DFT results

crystal & space group & case & functional & density of states within about 0.2 eV of the Fermi energy [states/eV per atom] & spin polarization around the Fermi energy [%] & highest spin moment of any atom [Bohr magnetons] \\
\hline
IrNi$_{7}$ & Fm-3m & +3% axial strain along [001] at fixed cross-section & r2SCAN meta-GGA & 1.265 & -70.62 & 0.894 \\